Formula, Symmetry, Functional, Result
YGeF7, P21/c, DFT (r2SCAN), 1D u_rms(Y) at 298 K 0.071 Å; 1D u_rms(Ge) at 298 K 0.069 Å; 1D u_rms(F) at 298 K 0.107 Å
IrPSe, Pca21, DFT (r2SCAN), 1D u_rms(Ir) at 298 K 0.047 Å; 1D u_rms(P) at 298 K 0.055 Å; 1D u_rms(Se) at 298 K 0.054 Å
Li5AlS4, P21/m, DFT (r2SCAN), 1D u_rms(Li) at 298 K 0.163 Å; 1D u_rms(Al) at 298 K 0.102 Å; 1D u_rms(S) at 298 K 0.110 Å
Zn2PtO4, P4322, DFT (r2SCAN), 1D u_rms(Zn) at 298 K 0.077 Å; 1D u_rms(Pt) at 298 K 0.053 Å; 1D u_rms(O) at 298 K 0.073 Å
Nb4CoP, P4/mcc, DFT (r2SCAN), 1D u_rms(Nb) at 298 K 0.062 Å; 1D u_rms(Co) at 298 K 0.061 Å; 1D u_rms(P) at 298 K 0.065 Å
AgCo5S8, F-43m, DFT (r2SCAN), 1D u_rms(Ag) at 298 K 0.091 Å; 1D u_rms(Co) at 298 K 0.073 Å; 1D u_rms(S) at 298 K 0.077 Å
Sc3In3HfSe8, R-3m, r²SCAN+rVV10, 1D u_rms(Sc) at 298 K 0.098 Å; 1D u_rms(In) at 298 K 0.172 Å; 1D u_rms(Hf) at 298 K 0.095 Å; 1D u_rms(Se) at 298 K 0.097 Å
La2ZnIrO6, P21/c, DFT (r2SCAN), 1D u_rms(La) at 298 K 0.078 Å; 1D u_rms(Zn) at 298 K 0.076 Å; 1D u_rms(Ir) at 298 K 0.057 Å; 1D u_rms(O) at 298 K 0.088 Å
PrV2O6(IO3), Pbcm, DFT (r2SCAN), 1D u_rms(Pr) at 298 K 0.076 Å; 1D u_rms(V) at 298 K 0.074 Å; 1D u_rms(I) at 298 K 0.080 Å; 1D u_rms(O) at 298 K 0.110 Å
Rb2Te2, Pbam, r²SCAN+rVV10, 1D u_rms(Rb) at 298 K 0.158 Å; 1D u_rms(Te) at 298 K 0.147 Å